Computed values

r2SCAN predicts that α2-trititanium aluminide has a plasma frequency along the a axis of 1.7 eV and a Drude plasma energy ħω_p in the c direction of 3.1 eV.